DFT results

Compound  Space group  Functional  Result
MgCaRb₂F₆  Fm3̄m, #225  DFT-r2SCAN  volume of the conventional unit cell (40 atoms) 609.9 Å³
ordered BaZn₀.₅Cd₀.₅  P4/mmm, #123  mBEEF  volume of the conventional unit cell (4 atoms) 148.6 Å³